DFT results

Calculations on KNi2(SeO4)2(OH)·H2O (Cm) with r²SCAN+U yield a hole mass (along a) of 3.2 m_e and a hole mass (along b) of 3.6 m_e.